## Sr2Ir3PtAs4 (P-4m2, #115)
r2SCAN meta-GGA results
nearest neighbours (Ir–As): 2.47 Å
nearest neighbours (Pt–As): 2.58 Å
nearest neighbours (Sr–As): 3.25 Å

## AcBeGeH (P3m1, #156)
r2SCAN meta-GGA results
nearest neighbours (Be–H): 1.50 Å
nearest neighbours (Be–Ge): 2.44 Å
nearest neighbours (Ac–H): 2.49 Å

## Th3P4-type Nd3Se4
r2SCAN+rVV10 results
nearest neighbours (Nd–Se): 2.99 Å

## La2MgPt2Al3 (Cm)
r2SCAN meta-GGA results
nearest neighbours (Pt–Al): 2.53 Å
nearest neighbours (Mg–Pt): 2.67 Å
nearest neighbours (La–Pt): 3.02 Å